Simulation summary

| Crystal | Symmetry | Method | Result |
|---|---|---|---|
| IrLi2Cl6 | Pnnm | DFT-r2SCAN | conventional cell volume 383.0 Å³; number of atoms in the cell 18 |
| Cu3Co | R-3m | MEAM (force field) | unit cell volume (hexagonal axes, Z = 3) 140.2 Å³ |